r2SCAN+rVV10 gives Nd2Sm2NICl4 (space group C2/m) (remark: 4f levels left out) an E_hull of 24 meV per atom, an electronic DOS g(EF) of 0.06 per eV per atom, a band-structure Sommerfeld coefficient γ_band of 1.5 mJ/(mol K²), a mass per unit volume of 5.51 g/cm^3 and a ΔEf with SOC of -2.090 eV per atom.

PBEsol+DMFT predicts that Ni (space group R-3m) has an electronic specific heat coefficient of 23.52 mJ/(mol K²). Experiment gives Ni (Fm-3m) a Sommerfeld coefficient of 7.1 mJ/(mol K²) (critically evaluated literature value).

DFT (r2SCAN) gives TiPd2Cu (space group I4/mmm) an E_hull of 0.0 meV per atom, a crystal binding energy relative to isolated atoms of 4.73 eV per atom, an electronic DOS g(EF) of 0.46 per eV per atom, a band-structure Sommerfeld coefficient γ_band of 4.36 mJ/(mol K²) and a mass per unit volume of 9.57 g/cm^3.

DFT (r2SCAN) predicts that Fe3Pd12W (space group P4/mmm) has an E_hull of 31 meV per atom, a crystal binding energy relative to isolated atoms of 4.56 eV per atom, an electronic DOS g(EF) of 0.38 per eV per atom, a band-structure Sommerfeld coefficient γ_band of 14.2 mJ/(mol K²), a mass per unit volume of 11.61 g/cm^3 and a ΔEf with SOC of -0.110 eV per atom.

DFT (r2SCAN) gives Ag2O5Te (space group Cc) a molar heat capacity at constant volume at 50 K of 37.6 J/(mol K), a molar heat capacity at constant volume at 100 K of 75.2 J/(mol K), a molar heat capacity at constant volume at 200 K of 127.2 J/(mol K), a molar heat capacity at constant volume at 298 K of 156.0 J/(mol K), a molar heat capacity at constant volume at 600 K of 185.6 J/(mol K) and a molar heat capacity at constant volume at 1000 K of 194.4 J/(mol K).

PBEsol+DMFT predicts that Ga4LuTi2 (space group I4/mmm) has an electronic specific heat coefficient of 16.534 mJ/(mol K²).

DFT (r2SCAN) gives Fe4NbPt (space group F-43m) an E_hull of 48 meV per atom, a crystal binding energy relative to isolated atoms of 5.32 eV per atom, an electronic DOS g(EF) of 0.35 per eV per atom, a band-structure Sommerfeld coefficient γ_band of 4.98 mJ/(mol K²), a mass per unit volume of 10.78 g/cm^3 and a ΔEf with SOC of -0.188 eV per atom.

r2SCAN+rVV10 gives Ba4Pt (space group P2/m) an E_hull of 0.0 meV per atom, a crystal binding energy relative to isolated atoms of 3.44 eV per atom, an electronic DOS g(EF) of 0.50 per eV per atom, a band-structure Sommerfeld coefficient γ_band of 5.85 mJ/(mol K²), a mass per unit volume of 4.72 g/cm^3 and a ΔEf with SOC of -0.411 eV per atom.